formula; space group; functional; remark; total magnetic moment [μB per formula unit]
CoIr2Ba; R3m; hybrid DFT (HSE06); another spin order may be lower; 2.53
WPtIn4; F222; r2SCAN+rVV10; -; 0.00
GaNi3Mn; C2/c; DFT (r2SCAN); -; 0.00
InPd2Np2; P4/mbm; MS-B86bl; not the ground state; 7.63